Computed values

LiOsO4 (C2/m, No. 12) by r²SCAN -> net magnetic moment 0.00 μB per formula unit
SrLa2GeSe2 (I4mm, No. 107) by r2SCAN+rVV10 -> net magnetic moment 0.00 μB per formula unit